Calculated properties

crystal  space group  theory  result
tetragonal HfGeS  P4/nmm  PBEsol with spin–orbit coupling  unscreened plasma frequency 3.0 eV; rms electron speed at E_F 0.59 ×10⁶ m/s; spin-summed density of states at the Fermi energy 0.17 per eV per atom; EPC constant λ 0.17; transport EPC parameter 0.19; median phonon energy weighted by α_tr²F(ω)/ω 18 meV
tetragonal Cu₈Si  I4/mmm  r2SCAN  plasma frequency along the a axis 7.3 eV; plasma frequency ω_p along c 7.9 eV
SrRh2Sn2  P4/nmm  r2SCAN  unscreened plasma frequency 3.6 eV; rms electron speed at E_F 0.49 ×10⁶ m/s; spin-summed density of states at the Fermi energy 0.46 per eV per atom; EPC constant λ 0.40; transport EPC parameter 0.40; median phonon energy weighted by α_tr²F(ω)/ω 9.1 meV
BaIrGe3  I4mm  PBEsol with spin–orbit coupling  unscreened plasma frequency 3.8 eV; rms electron speed at E_F 0.57 ×10⁶ m/s; spin-summed density of states at the Fermi energy 0.34 per eV per atom; EPC constant λ 0.36; transport EPC parameter 0.34; median phonon energy weighted by α_tr²F(ω)/ω 14 meV
orthorhombic Nb₅B₆  Cmmm  r2SCAN  plasma frequency along the a axis 5.3 eV; Drude plasma frequency along b 5.1 eV; plasma frequency ω_p along c 4.8 eV
tetragonal CaCoIrSi₂  I4̄m2  PBEsol with spin–orbit coupling  unscreened plasma frequency 4.1 eV; rms electron speed at E_F 0.55 ×10⁶ m/s; ω_log 24 meV; α²F(ω)/ω-weighted RMS phonon energy 30 meV; λ⟨ω²⟩ 180 meV²; median phonon energy weighted by α²F(ω)/ω 24 meV
tetragonal SrAu₂Si₂  I4/mmm  r2SCAN  unscreened plasma frequency 5.7 eV; rms electron speed at E_F 0.91 ×10⁶ m/s; spin-summed density of states at the Fermi energy 0.30 per eV per atom; EPC constant λ 0.48; transport EPC parameter 0.48; median phonon energy weighted by α_tr²F(ω)/ω 7.8 meV
cubic Sc₃Ni₆Al₂  Im3̄m  r2SCAN  unscreened plasma frequency 2.3 eV; rms electron speed at E_F 0.23 ×10⁶ m/s; spin-summed density of states at the Fermi energy 0.53 per eV per atom; EPC constant λ 0.23; transport EPC parameter 0.23; median phonon energy weighted by α_tr²F(ω)/ω 22 meV